First-principles data

trigonal Fe5Ni [P-3m1, #164] (partner: Zn(0001), face: (1 1 0)) was studied in r2SCAN+rVV10, where its work of adhesion to Zn(0001) (r2SCAN+rVV10) equals 3.18 J/m^2.